Calculated properties

With RPA, on RPBE's structures, we obtain for a (010) slab of intermetallic Li4MgPd4Al (Cmmm) (sites: 2) a ΔE_H* (RPA) of -0.35 eV, an adsorption energy of CO in the random phase approximation of -0.16 eV and a RPA adsorption energy of H relative to that of CO of -0.19 eV.
With RPA, on RPBE's structures, we obtain for a (001) slab of gamma-CuTi (P4/nmm) (sites: 1) a ΔE_H* (RPA) of -0.47 eV, a ΔE_S* (RPA) of -2.48 eV and an E_ads(H) − E_ads(S) (RPA) of 2.01 eV.